Calculated properties

Task: estimate the MACE-MPA-0 (machine-learned potential) result for rhombohedral PbZrO3 [R-3c, No. 167].
Answer: formation energy from the elements -2.58 eV per atom

Task: estimate the HSE06+D3(BJ) result for monoclinic HfSnSe4 [P2/m, No. 10].
Answer: formation energy from the elements -0.93 eV per atom